Computed values

V3Cr3C in Fd-3m by r2SCAN → energy above the hull (EAH) 154 meV per atom, cohesive energy 4.68 eV per atom, DOS(EF) 0.24 per eV per atom, band-structure Sommerfeld coefficient γ_band 3.99 mJ/(mol K²), mass per unit volume 6.65 g/cm3
Er3Cu4Ge4 in Immm by r2SCAN → energy above the hull (EAH) 0.0 meV per atom, DOS(EF) 0.19 per eV per atom, band-structure Sommerfeld coefficient γ_band 4.8 mJ/(mol K²), mass per unit volume 9.28 g/cm3
Ta2SiC in P63/mmc by r2SCAN → energy above the hull (EAH) 68 meV per atom, cohesive energy 7.62 eV per atom, DOS(EF) 0.28 per eV per atom, band-structure Sommerfeld coefficient γ_band 2.64 mJ/(mol K²), mass per unit volume 12.17 g/cm3, formation energy with SOC -0.569 eV per atom
CaBi3S6 in P21/m by r²SCAN+rVV10 → energy above the hull (EAH) 101 meV per atom, cohesive energy 3.57 eV per atom, DOS(EF) 0.33 per eV per atom, band-structure Sommerfeld coefficient γ_band 7.7 mJ/(mol K²), mass per unit volume 5.69 g/cm3, formation energy with SOC -0.638 eV per atom